Computed values

The (311) surface of Ti8CN7 (space group Fm-3m) (ending in half a plane of Ti over CN3) was studied in DFT-r2SCAN, where its electron work function equals 2.55 eV.

Within r2SCAN shifted to the HSE06 gap, InLaO₄Sr (space group Pca2₁, orthorhombic) is found to have a long-wavelength limit of the optical refractive index n∞ of 1.96, a high-frequency dielectric constant ε∞ of 3.83, a RI at 589 nm of 2.00, a zero-frequency electronic birefringence Δn(0) of 0.009, a birefringence at a wavelength of 589 nm of 0.011 and an Abbe number Vd of 34.

Ag₂Au₂Pd₂Pt (space group C2/m, monoclinic) was studied in DFT-r2SCAN, where its imaginary part of the interband dielectric function at 0.5 eV equals 90, its imaginary part of the interband dielectric function at 0.75 eV equals 53, its imaginary part of the interband dielectric function at 1 eV equals 41, its imaginary part of the interband dielectric function at 1.25 eV equals 38, its imaginary part of the interband dielectric function at 1.5 eV equals 30 and its imaginary part of the interband dielectric function at 2 eV equals 17.

Bi₂RhY₆ (space group P6̄2m, hexagonal) was studied in r2SCAN+rVV10, where its product of resistivity and electron mean free path along the least favourable axis equals 61.5 ×10⁻¹⁶ Ω m² and its transport spin polarization equals 46 %.